Task: estimate the r2SCAN+D3(BJ) result for monoclinic Ga3In3Se4Te2 (Cm).
Answer: unit-cell volume (Z = 2) 697.9 Å³

Task: estimate the r²SCAN result for orthorhombic ordered SnZr0.5Ti0.5O3 (Amm2).
Answer: unit cell volume (20 atoms) 275.5 Å³

Task: estimate the vdW-DF-cx result for hexagonal Cu2InSb (P-6m2).
Answer: unit cell volume (Z = 1) 76.00 Å³ and volume per atom 19.00 Å³

Q: What does GGA-PBEsol give for tetragonal Pd4AgHg4 (I4/mmm)?
A: The unit-cell volume (18 atoms) is 310.4 Å³.

Q: What does r2SCANh give for monoclinic Al4NP2As (Pm)?
A: The unit-cell volume (Z = 1) is 143.2 Å³.

Task: estimate the rev-vdW-DF2 result for hexagonal TiSe2 (P6_3mc).
Answer: volume of the unit cell (6 atoms) 131.5 Å³

Task: estimate the r²SCAN result for cubic BeZr (Pm-3m).
Answer: cell volume V (Z = 1) 31.64 Å³ and volume per atom 15.82 Å³

Task: estimate the SevenNet-0 (machine-learned potential) result for rhombohedral Pb2NaCsF6 (R3).
Answer: conventional cell volume (hexagonal axes) 622.6 Å³, number of formula units Z 3 and volume per atom 20.75 Å³

Q: What does HSE give for tetragonal V2H (I4_1/amd)?
A: The volume of the conventional unit cell (Z = 8) is 223.9 Å³ and the volume per atom is 9.330 Å³.

Q: What does HSE06+D3 give for trigonal Sc2CI2 (P-3m1)?
A: The unit cell volume is 116.5 Å³, the number of atoms in the cell is 5 and the volume per atom is 23.30 Å³.

Q: What does r²SCAN give for monoclinic SnSr4N4 (P2_1/c)?
A: The cell volume V is 703.4 Å³, the number of atoms in the cell is 36 and the volume per atom is 19.54 Å³.

Task: estimate the HSE result for orthorhombic GaIn2Mg3As3Se3 (Pmm2).
Answer: volume of the conventional unit cell 318.8 Å³ and number of formula units Z 1